We ran r²SCAN+U on Bi2NpO6 in Pnnm, No. 58 and found that its mean Bi Bader volume is 20.3 Å^3, its mean Np Bader volume is 14.6 Å^3 and its mean O Bader volume is 16.1 Å^3.